Calculated properties

MgTaCoAu in P4mm, on the lattice of MgTaPtAu
functional: PBEsol+DMFT
Sommerfeld coefficient γ: 8.236 mJ/(mol K²)

W₂IrNi in P4/mmm
functional: PBEsol+DMFT
Sommerfeld coefficient γ: 9.056 mJ/(mol K²)

Mo2Si in I4/mcm
functional: PBEsol+DMFT
Sommerfeld coefficient γ: 5.931 mJ/(mol K²)

Ti₄WMn₅ in P4/mmm
functional: PBEsol+DMFT
Sommerfeld coefficient γ: 29.23 mJ/(mol K²)

half-Heusler HfRuSb
functional: PBEsol+DMFT
Sommerfeld coefficient γ: 8.556 mJ/(mol K²)

ruthenium monoboride (RuB), (112̄0)-oriented film, roughly 7 Å in thickness, outermost Ru sites occupied by Fe
functional: PBEsol+DMFT
Sommerfeld coefficient γ: 19.370 mJ/(mol K²)

DyFeSi in P4/nmm
functional: PBEsol+DMFT
Sommerfeld coefficient γ: 8.925 mJ/(mol K²)

Ru₂VO₆ in Cmmm
functional: PBEsol+DMFT
Sommerfeld coefficient γ: 21.195 mJ/(mol K²)